- Yb3Ge5 (hP8-Th3Pd5 type, P-62m, 8 atoms per cell, powder X-ray diffraction): volume of the unit cell (lab-measured) 169.3 Å³